Calculated properties

According to LAK, NaIn(TeO3)2 in Pbca has a conventional cell volume (80 atoms) of 1248 Å³.
According to PBE+D3(BJ), PtTe in R-3m has a unit cell volume (hexagonal axes) of 267.8 Å³ and a number of atoms in the cell of 12.
At the DFT (r2SCAN) level, NiAgAl3 in R3m shows a volume of the conventional unit cell (hexagonal axes, 15 atoms) of 223.5 Å³.
According to hybrid DFT (HSE06), wurtzite ZnS in P63mc has a cell volume of 79.92 Å³ and a number of atoms in the cell of 4.
At the HSE06+D3 level, AuIn11Si12Se36 in P1 shows a unit cell volume (60 atoms) of 1413 Å³.
According to MACE-MPA-0 (machine-learned potential), ScAl2Ga2N5 in R3m has a unit cell volume (hexagonal axes) of 355.7 Å³ and a number of formula units Z of 3.
At the DFT (r2SCAN) level, V2Fe2BiAs in P-4m2 shows a unit cell volume of 91.75 Å³ and a number of atoms in the cell of 6.
At the rev-vdW-DF2 level, cobalt ditelluride (CoTe2) in P63/mmc shows a unit cell volume of 138.7 Å³, a number of formula units Z of 2 and a volume per atom of 23.11 Å³.
According to revPBE, RuNiGa2 in P4/mmm has a unit cell volume of 54.45 Å³ and a number of formula units Z of 1.
According to DFT (r2SCAN), BeZnSi2As4 in I-42m has a conventional cell volume (16 atoms) of 321.3 Å³.
At the DFT (r2SCAN) level, Cr5Ge in P-3m1 shows a cell volume V of 163.8 Å³ and a number of formula units Z of 2.
According to DFT (r2SCAN), CsPb2F7 in Cmmm has a conventional cell volume (20 atoms) of 378.4 Å³.
At the r2SCAN+U level, Rb3FeO4 in Fmm2 shows a unit-cell volume (32 atoms) of 627.5 Å³.
According to DFT (r2SCAN), Ta6WMo5 in Immm has a unit cell volume (Z = 2) of 399.1 Å³.
According to DFT (r2SCAN), Ag2Nb4O11 in Cc has a cell volume (68 atoms) of 833.0 Å³ and a volume per atom of 12.25 Å³.
At the DFT-PBE level, HgSc2S4 in P-42m shows a volume of the unit cell (Z = 1) of 189.5 Å³.
At the r2SCAN+rVV10 level, Si2O3Cl2 in R-3 shows a unit cell volume (hexagonal axes) of 1617 Å³, a number of atoms in the cell of 84 and a volume per atom of 19.25 Å³.
According to DFT (r2SCAN), Ca3IrGa2 in Pnma has a conventional cell volume of 619.7 Å³ and a number of atoms in the cell of 24.
According to rigid-ion Morse (force field), ZrGeO4 in I41/a has a cell volume (Z = 4) of 252.9 Å³.
According to r2SCAN+U, Na2Li4Mg2O5 in P42/mnm has a conventional cell volume of 284.7 Å³ and a number of formula units Z of 2.
At the DFT (r2SCAN) level, Ti8Ga4C3N in P-3m1 shows a volume of the unit cell of 214.9 Å³ and a number of atoms in the cell of 16.
According to MACE-MPA-0 (machine-learned potential), K2CdCl4 in C2/m has a cell volume V of 403.0 Å³ and a number of formula units Z of 2.
According to r2SCAN+rVV10, In2GaF5 in C2/c has a unit cell volume (32 atoms) of 531.8 Å³.
At the MACE-MPA-0 (machine-learned potential) level, MgAlGaO4 in Imma shows a unit cell volume (28 atoms) of 286.3 Å³.